- InAuO (#67), -1% biaxial strain parallel to (100): PBEsol longest distance from Au to its first shell of neighbours 2.012 Å, strain normal to the (100) plane 1.254 %